Calculated properties

MACE-MPA-0 (machine-learned potential) gives Cr2Nb2V3 (C2/m, monoclinic) a volume of the conventional unit cell (Z = 2) of 200.0 Å³ and a volume per atom of 14.29 Å³.

GGA-PBEsol gives VZrTa3N5 (P3m1, trigonal) a unit cell volume (10 atoms) of 104.6 Å³ and a volume per atom of 10.46 Å³.

r²SCAN gives BaLi2Si2 (I4/mmm, tetragonal) a unit-cell volume (10 atoms) of 223.4 Å³.

r²SCAN predicts that orthorhombic Cu2GeSe3 (Imm2) has a unit cell volume (12 atoms) of 258.8 Å³ and a volume per atom of 21.57 Å³.

r2SCAN+rVV10 predicts that C12H13ClO (Cc, monoclinic) has a unit cell volume (Z = 4) of 1066 Å³ and a volume per atom of 9.870 Å³.

r²SCAN predicts that Ga3Co2 (P-3m1, trigonal) has a volume of the unit cell of 67.40 Å³ and a number of atoms in the cell of 5.

PET-OMat-S (machine-learned potential) gives Ir3Ta3Ge2Si (P-62m, hexagonal) a conventional cell volume (9 atoms) of 139.2 Å³.

PET-OMat-S (machine-learned potential) predicts that Zn2Mg3Ag (Amm2, orthorhombic) has a cell volume (Z = 2) of 218.3 Å³.

SevenNet-l3i5+D3(BJ) (machine-learned potential) gives SnY2SrO6 (R32, rhombohedral) a unit-cell volume (hexagonal axes, Z = 3) of 461.0 Å³.

PET-MAD-S 1.6 (machine-learned potential) predicts that MoNb2SiGe5 (C2, monoclinic) has a unit cell volume of 278.4 Å³ and a number of formula units Z of 2.

RPBE predicts that InAl2As2Sb (I-4m2) has a unit cell volume (12 atoms) of 339.2 Å³.

rigid-ion Morse (force field) predicts that zirconium orthogermanate (R-3m, rhombohedral) has a conventional cell volume (hexagonal axes) of 180.9 Å³ and a number of atoms in the cell of 18.

GGA-PBE predicts that Ni2CoP (I-4, tetragonal) has a unit cell volume (32 atoms) of 345.9 Å³ and a volume per atom of 10.81 Å³.

SevenNet-0 (machine-learned potential) gives Sn3SbO4F3 (R3, rhombohedral) a unit cell volume (hexagonal axes, Z = 3) of 635.8 Å³.

SevenNet-0 (machine-learned potential) gives AgCu2Ti (F-43m) a unit cell volume of 234.5 Å³ and a number of formula units Z of 4.

PET-OMat-S (machine-learned potential) gives Cu4AuSr (P-6m2, hexagonal) a unit cell volume of 104.1 Å³, a number of atoms in the cell of 6 and a volume per atom of 17.34 Å³.